| crystal | symmetry | functional | result |
|---|---|---|---|
| RbPb26Se26F | Cm | HSEsol | unit cell volume (Z = 2) 3077 Å³ |
| YbNiC₂ | Amm2 | DFT (PBEsol) | unit cell volume (Z = 2) 92.76 Å³ |
| Sc₂GaAlN₄ | P4/mmm | vdW-DF-cx | unit cell volume (8 atoms) 82.81 Å³ |
| cesium perrhenate | R3 | PBE0 | unit cell volume (hexagonal axes) 1724 Å³; number of formula units Z 12 |
| PdBiSb | P2₁3 | r2SCAN meta-GGA | unit cell volume 294.4 Å³; number of atoms in the cell 12; volume per atom 24.53 Å³ |
| IrZnIn | Pmmm | r2SCAN meta-GGA | unit cell volume 56.94 Å³; number of formula units Z 1; volume per atom 18.98 Å³ |
| Tm₃SiN | Cmcm | r2SCAN meta-GGA | unit cell volume (Z = 4) 389.8 Å³ |
| Ag₃PSe₄ | Pmn2₁ | r2SCAN+rVV10 | unit cell volume (Z = 2) 380.0 Å³ |